Simulation summary

| formula | lab value | method | remark | result |
|---|---|---|---|---|
| Pnma Ni2Si(100) on P63/mmc Ti(0001) | - | r2SCAN+rVV10 | - | work of separation (WoS) 4.80 J m⁻²; closest atomic contact across the interface 2.32 Å; contact potential difference Φ(Ni2Si) − Φ(Ti) -0.0883 eV |
| tetragonal Sr3SiO5(101) on top of cubic SrSe(100) | - | r2SCAN+rVV10 | - | work of separation (WoS) 0.82 J m⁻²; closest atomic contact across the interface 2.35 Å; interface dipole -0.28 eV |
| Fm-3m CdF2(110) on I-42d CaGeN2(110) | - | r2SCAN+rVV10 | - | work of separation (WoS) 1.71 J m⁻²; closest atomic contact across the interface 1.91 Å; interface dipole 0.262 eV |
| rock-salt KH(100) on top of cubic BaSnO3(100) | - | r2SCAN+rVV10 | - | work of separation (WoS) 2.21 J m⁻²; closest atomic contact across the interface 1.90 Å; interface dipole -2.67 eV |
| SnSe(010) [Cmcm] on top of hexagonal MoTe2(0001) | - | r2SCAN+rVV10 | - | work of separation (WoS) 0.428 J m⁻²; closest atomic contact across the interface 3.65 Å; interface dipole -0.0270 eV |
| cubic AlP(110) on top of hexagonal AlN(11-20) | - | r2SCAN+rVV10 | - | work of separation (WoS) 1.46 J m⁻²; closest atomic contact across the interface 1.85 Å; interface dipole 0.767 eV |
| Au(111)/PdSi(011) | - | r2SCAN+rVV10 | - | interfacial cleavage energy 2.42 J m⁻²; Wad (capped at 2γ_metal) 2.42 J m⁻²; Young contact angle θY 12 deg; interfacial distance 1.81 Å |
| fcc Rh(111) on top of L12 VRh3(111) | - | r2SCAN+rVV10 | - | work of separation (WoS) 5.44 J m⁻²; closest atomic contact across the interface 2.62 Å; contact potential difference Φ(Rh) − Φ(VRh3) 0.0806 eV |
| cubic Fe(110) on top of chalcopyrite CuAlTe2(110), coincidence cell 2 | - | r2SCAN+rVV10 | this method failed a lab check: work of separation | work of separation (WoS) 1.96 J m⁻² |
| hexagonal Be(0001) on top of tetragonal Sr2ZnN2(001) | - | r2SCAN+rVV10 | this method failed a lab check: work of separation | work of separation (WoS) 1.03 J m⁻² |
| hexagonal NaO(10-10) on top of monoclinic Ga2O3(100) | - | r2SCAN+rVV10 | - | work of separation (WoS) 1.31 J m⁻²; closest atomic contact across the interface 2.01 Å; interface dipole -2.06 eV |
| X1-La2SiO5(100) on top of orthorhombic AgCuS(001) | - | r2SCAN+rVV10 | - | work of separation (WoS) 0.939 J m⁻²; closest atomic contact across the interface 1.98 Å; interface dipole -2.12 eV |
| InSe(0001) [P-6m2] on top of tetragonal PbTiO3(100) | - | r2SCAN+rVV10 | - | work of separation (WoS) 0.34 J m⁻²; closest atomic contact across the interface 3.05 Å; interface dipole -0.06 eV |
| TiSi2(010) [Fddd] on top of cubic PbSe(110) | - | r2SCAN+rVV10 | this method failed a lab check: work of separation | work of separation (WoS) 1.10 J m⁻² |
| C2/c MgGeO3(110) on C2/m Al2O3(100) | - | r2SCAN+rVV10 | - | work of separation (WoS) 0.68 J m⁻²; closest atomic contact across the interface 1.87 Å; interface dipole 0.17 eV |
| hexagonal Ti(10-10) on top of rhombohedral CaCO3(10-14), coincidence cell 3 | - | r2SCAN+rVV10 | this method failed a lab check: work of separation | work of separation (WoS) 1.24 J m⁻² |
| rhombohedral HgIn(01-12) on top of tetragonal Nb3Si2(110) | - | r2SCAN+rVV10 | - | work of separation (WoS) 2.49 J m⁻²; closest atomic contact across the interface 2.69 Å; contact potential difference Φ(HgIn) − Φ(Nb3Si2) -0.576 eV |
| Pd(001) on CaZrO3(001) (orthorhombic perovskite structure) | - | r2SCAN+rVV10 | this method failed a lab check: a work of adhesion's change between two substrates | interfacial cleavage energy 1.38 J m⁻²; Wad (capped at 2γ_metal) 1.38 J m⁻²; Young contact angle θY 110 deg |
| rhombohedral Ca2AsI(10-14) on top of tetragonal CdZnTe2(001) [zincblende (100)] | - | r2SCAN+rVV10 | - | work of separation (WoS) 0.89 J m⁻²; closest atomic contact across the interface 2.44 Å; interface dipole -1.26 eV |
| Fm-3m Ag(111) on P-3m1 Pd3P2S8(0001) | - | r2SCAN+rVV10 | this method failed a lab check: work of separation | work of separation (WoS) 0.238 J m⁻² |
| α-Ta(100) on top of scheelite CaWO4(001) | - | r2SCAN+rVV10 | this method failed a lab check: work of separation | work of separation (WoS) 2.19 J m⁻² |
| rhombohedral RbHoO2(10-14) on top of cubic GaSb(110) | - | r2SCAN+rVV10 | - | work of separation (WoS) 0.50 J m⁻²; closest atomic contact across the interface 1.87 Å; interface dipole -2.21 eV |
| perovskite YScO3(110) on top of rhombohedral Sb2Te3(0001) | - | r2SCAN+rVV10 | - | work of separation (WoS) 0.35 J m⁻²; closest atomic contact across the interface 3.08 Å; interface dipole -0.23 eV |
| fcc Au(111) on top of tetragonal Ba3SiO5(110), coincidence cell 2 | - | r2SCAN+rVV10 | this method failed a lab check: work of separation | work of separation (WoS) 0.972 J m⁻² |
| hexagonal C(0001) on top of rhombohedral CrCl3(0001) | - | r2SCAN+rVV10 | this method failed a lab check: work of separation | work of separation (WoS) 0.29 J m⁻² |
| P63/mmc Ti(10-10) on Ibam V6Si5(110), fit 2 | - | r2SCAN+rVV10 | - | work of separation (WoS) 4.81 J m⁻²; closest atomic contact across the interface 2.48 Å; contact potential difference Φ(Ti) − Φ(V6Si5) -1.00 eV |
| P-3m1 PtSe2(0001) on Cc Cu2GeS3(010) | - | r2SCAN+rVV10 | this method failed a lab check: work of separation | work of separation (WoS) 0.242 J m⁻² |
| Sb(0001)/rutile-structured SiO2(110) | - | r2SCAN+rVV10 | this method failed a lab check: a work of adhesion's change between two substrates | interfacial cleavage energy 0.290 J m⁻²; Wad (capped at 2γ_metal) 0.295 J m⁻²; Young contact angle θY 91.1 deg |
| Tl(0001) on TiSi2(111) (C49 structure) | - | r2SCAN+rVV10 | - | interfacial cleavage energy 1.12 J m⁻²; Wad (capped at 2γ_metal) 0.94 J m⁻²; Young contact angle θY 0 deg; interfacial distance 2.25 Å |
| hexagonal CrSb(0001) on top of InSe(0001) [P63/mmc] | - | r2SCAN+rVV10 | this method failed a lab check: work of separation | work of separation (WoS) 1.53 J m⁻² |
| rhombohedral MgAl2Se4(0001) on top of tetragonal BaTiO3(100) | - | r2SCAN+rVV10 | - | work of separation (WoS) 0.313 J m⁻²; closest atomic contact across the interface 3.19 Å; interface dipole -0.266 eV |
| Cu(001)/baddeleyite-structured ZrO2(−111) | Cu on ZrO2: work of adhesion 0.65 J/m² (liquid metal) | r2SCAN+rVV10 | this method failed a lab check: a work of adhesion's change between two substrates | interfacial cleavage energy 1.06 J m⁻²; Wad (capped at 2γ_metal) 1.06 J m⁻²; Young contact angle θY 118 deg |